formula; space group; method; remark; result
Mg₂InVN₄; Pmn2₁; DFT (r2SCAN); -; "nitrogen 2p occupation number per atom 4.4; nitrogen 2p band centre (filled states only, valence band top at zero) -1.91 eV"
Rb₂AgInAs₂; Ibam; r2SCAN+rVV10; -; "indium 5p occupation number per atom 1.8; arsenic 4s occupation number per atom 1.7; arsenic 4s band centre (filled states only, valence band top at zero) -10.07 eV; arsenic 4p occupation number per atom 4.2; arsenic 4p band centre (filled states only, valence band top at zero) -2.02 eV"
interface between Rh₃Nb and Al₂O₃; -; r2SCAN with HSE06 band edges; "a learned potential made the glass; doubtful"; p-type Schottky barrier 3.806 eV
Ni14GaAs; P4/mmm; DFT-PBEsol; -; "average phonon-limited current spin polarization 73 %; phonon-limited current spin polarization P, maximized over direction 77 %; magnitude of the mean phonon-limited current spin polarization 73 %; ρel-ph (T = 300 K, lowest-resistivity direction) 14.10 μΩ-cm"
RhAs₂; P2₁/c; DFT (r2SCAN); -; K0 147 GPa
LiNpNSe; R-3m; DFT (r2SCAN); -; "neptunium 6d occupation number per atom 1.7; neptunium 6d band centre (filled states only, valence band top at zero) -3.19 eV; neptunium 5f occupation number per atom 3.8; neptunium 5f band centre (filled states only, valence band top at zero) -1.03 eV; nitrogen 2p occupation number per atom 3.8; nitrogen 2p band centre (filled states only, valence band top at zero) -2.88 eV"
Cs8HfMo6O24; C2/m; hybrid DFT (HSE06); -; "calculated direct gap Eg^dir 5.59 eV; calculated band-gap energy (incl. SOC) 5.57 eV; calculated lowest direct energy gap with spin–orbit effects 5.58 eV"
Rb₂Tl₂Te₂S; C2/m; r2SCAN+rVV10; -; "occupied Te 5s band centre relative to EF -10.77 eV; tellurium 5p occupation number per atom 4.6; occupied Te 5p band centre relative to EF -2.00 eV; sulfur 3p occupation number per atom 4.9; occupied S 3p band centre relative to EF -2.21 eV"
WRu₄Ga₃; R-3m; DFT (r2SCAN); -; "Im ε_inter at ħω = 3 eV 29; Im ε_inter at ħω = 5 eV 8.8"
Zr4Ag3; I4/mmm; DFT (r2SCAN); -; calculated electronic band gap 0.00 eV
L12 ScAl₃; Pm-3m; DFT (LDA); -; calculated electronic band gap 0.00 eV
MgFe3Rh4; Pmmm; DFT (r2SCAN); -; "dNN(Fe–Rh) 2.54 Å; dNN(Mg–Rh) 2.61 Å"